{"compound": "Ba3Lu4O9", "space_group": "R3", "system": "temperature: 300", "method": "HSE06", "largest eigenvalue of the κl tensor at room temperature (HSE06 + BTE) [W m-1 K-1]": 1.55, "directionally averaged lattice thermal conductivity κL of the isotopically pure crystal at room temperature from the HSE06 phonon BTE [W m-1 K-1]": 1.43, "HSE06-BTE ratio of four-phonon to total scattering for heat-conducting modes at room temperature [%]": 6.6, "κ-weighted median phonon MFP (HSE06, BTE, 300 K) [nm]": 5.3, "BTE-calculated a-axis lattice thermal conductivity κL at room temperature at the HSE06 level [W m-1 K-1]": 1.37, "lattice contribution to the thermal conductivity along b at room temperature (Boltzmann transport, HSE06 hybrid functional) [W m-1 K-1]": 1.37}